ZrTiO4 (I-4m2)
functional: r2SCAN
unit cell volume (12 atoms): 154.3 Å³
volume per atom: 12.86 Å³

Tm₅Ir₃ (No. 193)
functional: r2SCAN
volume of the conventional unit cell: 351.4 Å³
number of atoms in the cell: 16
volume per atom: 21.96 Å³

CeVO₄ (No. 141)
functional: revPBE
volume of the unit cell (24 atoms): 362.6 Å³

C6H9BF3NO (P21/c)
functional: vdW-DF-C09
unit cell volume: 705.0 Å³
number of atoms in the cell: 84

Mg₂Ni₅O₄F₆ (No. 166)
functional: r2SCAN+U
cell volume (hexagonal axes, 51 atoms): 543.7 Å³

Ga₃BN₂P₂ (No. 156)
functional: AM05
unit cell volume (8 atoms): 108.0 Å³

Ti₂SbP (No. 194)
functional: HSE06
cell volume (8 atoms): 140.9 Å³

CaCdF₄ (No. 141)
functional: r2SCAN+rVV10
conventional cell volume (Z = 4): 313.7 Å³

MgCdSSe (R3m)
functional: PBEsol
volume of the conventional unit cell (hexagonal axes, 12 atoms): 239.0 Å³
volume per atom: 19.91 Å³

Mg₃Ir(CN)₃ (No. 176)
functional: LDA
volume of the unit cell: 249.2 Å³
number of atoms in the cell: 20

KAc₅S₈ (No. 82)
functional: r2SCAN+rVV10
conventional cell volume: 740.3 Å³
number of formula units Z: 2
volume per atom: 26.44 Å³

NaLaTiNbO₆ (No. 216)
functional: SevenNet-0 (machine-learned potential)
volume of the conventional unit cell: 503.7 Å³
number of atoms in the cell: 40

VCoSi2 (P4/mmm)
functional: PET-OMat-S (machine-learned potential)
unit cell volume (4 atoms): 47.30 Å³

Cd2TiSiO6 (Fm-3m)
functional: MACE-MPA-0+D3(BJ) (machine-learned potential)
cell volume: 411.0 Å³
number of formula units Z: 4

LiS2O2Cl (Imm2)
functional: PBE+D3(BJ)
conventional cell volume: 248.4 Å³
number of atoms in the cell: 12
volume per atom: 20.70 Å³

LiIn₂GaF₆ (No. 225)
functional: r2SCAN
unit cell volume: 549.2 Å³
number of formula units Z: 4